DFT results

rock-salt CaTe (space group Fm-3m)
functional: PBE+rVV10L
CBM effective mass: 0.35 m0

cristobalite-like GeSe2 (space group I-42d)
functional: r2SCAN
CBM effective mass: 0.72 m0

3R-AgInO2, (0001) biaxial strain, ε = +3.6%
functional: PBEsol
remark: doubtful: the gap is so narrow that the bands may be inverted
CBM effective mass: 0.30 m0

In2S3 (space group R-3c)
functional: LDA
CBM effective mass: 0.08 m0